DFT results

According to r2SCANh, Zn7Hg8YO16 (C2/m) has a total magnetic moment of 0.00 μB/formula unit.
At the DFT-r2SCAN level, Sn4La5 (Cmce) (remark: the magnetic order is undecided) shows a total magnetic moment of 0.80 μB/formula unit.
At the DFT-PBEsol level, In4HgNi (Cmmm) shows a total magnetic moment of 0.00 μB/formula unit.
According to r2SCAN+rVV10, BiSn2Nb (Pbcm) has a total magnetic moment of 0.00 μB/formula unit.
At the r2SCANh level, GeTe (R-3m) shows a total magnetic moment of 0.00 μB/formula unit.
At the optB86b-vdW level, In2Bi2Te2Se3 (R-3m) shows a total magnetic moment of 0.00 μB/formula unit.
At the DFT-r2SCAN level, CaMn2F6 (Immm) shows a total magnetic moment of 0.00 μB/formula unit.
According to DFT-r2SCAN, Ga2Zn7Pt7Ni2 (Cmmm) has a total magnetic moment of 0.00 μB/formula unit.
According to DFT-PBE, Hf2Al4C5 (R-3m) has a total magnetic moment of 0.00 μB/formula unit.
According to DFT-PBE, Ti2PTe2 (R-3m) has a total magnetic moment of 0.00 μB/formula unit.
At the r2SCAN+U level, Ni2NaKO4 (C2/m) shows a total magnetic moment of 0.00 μB/formula unit.
According to r2SCAN+U, FeBaF4 (Cmc21) has a total magnetic moment of 0.00 μB/formula unit.
According to DFT-PBE, defect chalcopyrite In2HgSe4 has a total magnetic moment of 0.00 μB/formula unit.
According to DFT-r2SCAN, BeCaGe (P4/nmm) has a total magnetic moment of 0.00 μB/formula unit.
According to r2SCAN+rVV10, InIr2S4 (Fd-3m) has a total magnetic moment of 0.00 μB/formula unit.
At the r2SCAN+U level, V2F5 (C2/c) shows a total magnetic moment of 5.00 μB/formula unit.
At the DFT-HSE06 level, CoV2BaO8 (P-3) shows a total magnetic moment of 1.00 μB/formula unit.
According to r2SCAN+rVV10, UCa2Tl3Te6 (C2/m) has a total magnetic moment of 0.00 μB/formula unit.
According to DFT-r2SCAN, Al3Mn2Y (Cmmm) has a total magnetic moment of 0.00 μB/formula unit.
At the r2SCAN+rVV10 level, LuRbO2 (R-3m) shows a total magnetic moment of 0.00 μB/formula unit.
At the r2SCAN+U level, cubic double perovskite UZnBa2O6 shows a total magnetic moment of 0.00 μB/formula unit.
According to DFT-r2SCAN, Y3RuN (Cmcm) has a total magnetic moment of 0.34 μB/formula unit.
At the DFT (LDA) level, SnCoCuAg (F-43m) shows a total magnetic moment of 0.00 μB/formula unit.
According to optB88-vdW, FeNaCs2F6 (Fm-3m) (remark: other calculations of this phase find no net moment) has a total magnetic moment of 5.0 μB/formula unit.
At the DFT-PBEsol level, GdAuSn (F-43m) (remark: other calculations of this phase find no net moment) shows a total magnetic moment of 7.00 μB/formula unit.
At the DFT-r2SCAN level, LiGeSiN3 (Cc) shows a total magnetic moment of 0.00 μB/formula unit.
At the OFR2 level, PtFe3N (Pm-3m) shows a total magnetic moment of 8.25 μB/formula unit.
According to DFT-HSE06, MnCoIn (I4mm) (remark: another spin order may be lower) has a total magnetic moment of 5.35 μB/formula unit.
According to r2SCAN+rVV10, NpIn2KCl6 (R3) has a total magnetic moment of 4.0 μB/formula unit.
At the r2SCAN+D4 level, RhTeI (F-43m) shows a total magnetic moment of 0.00 μB/formula unit.
According to r2SCAN+rVV10, ZnCu2SiTe4 (Pmn21) has a total magnetic moment of 0.00 μB/formula unit.
According to DFT-r2SCAN, CdSiO3 (C2/c) has a total magnetic moment of 0.00 μB/formula unit.